With r2SCAN, we obtain for beta-Gd2B4O9 a ΔE to next CB (same spin) of 0.00 eV, an effective mass of holes of 7.8 mₑ, a valence-band density-of-states effective mass of 8.5 mₑ, a Nv at 300 K of 6.2e+20 cm^-3 and an energy offset ΔE to the next same-spin valence band of 0.09 eV.